DFT results

BiLuO3 (R-3) / r2SCAN / hydrostatic bulk modulus 85.9 GPa
YAgW2O8 (P-1) / r2SCAN / hydrostatic bulk modulus 77.5 GPa
Ho2Pb3S12Sn3 (Pmc2_1) / r2SCAN / hydrostatic bulk modulus 55.7 GPa
B4Ta2V (Immm) / r2SCAN / hydrostatic bulk modulus 293 GPa
Li3GaN2 (Ia-3) / r2SCAN / hydrostatic bulk modulus 108 GPa
HfOTiZr2 (P4/mmm) / r2SCAN / hydrostatic bulk modulus 139 GPa
SrTaO2N (Pmn21) / r2SCAN / hydrostatic bulk modulus 157 GPa
InS5ScSr2 (Cmc2_1) / r2SCAN / hydrostatic bulk modulus 45.0 GPa
Rh3Ru3Ta2 (Pmmm) / r2SCAN / hydrostatic bulk modulus 291 GPa
As3O14Sr5 (P6_3/m) / r2SCAN / hydrostatic bulk modulus 72.2 GPa
O4Pt2Sr (P-1) / r2SCAN / hydrostatic bulk modulus 112 GPa
ZrVAl6 (P4/mmm) / r2SCAN / hydrostatic bulk modulus 118 GPa
LiNb13O33 (C2/m) / r2SCAN / hydrostatic bulk modulus 163 GPa
HfNbRu2 (Fm-3m) / r2SCAN / hydrostatic bulk modulus 220 GPa
Ca2Co6P5 (I4/mmm) / r2SCAN / hydrostatic bulk modulus 100 GPa
B4Ca2Co5 (Fmmm) / r2SCAN / hydrostatic bulk modulus 167 GPa
Ir2La2Y3 (C2/m) / r2SCAN / hydrostatic bulk modulus 44.9 GPa
Bi12F5O16 (P-1) / r2SCAN / hydrostatic bulk modulus 45.5 GPa
LaAuS2 (C2/m) / r2SCAN+rVV10 / hydrostatic bulk modulus 30.4 GPa
Ba2N2Ni3 (Aea2) / r2SCAN / hydrostatic bulk modulus 72.9 GPa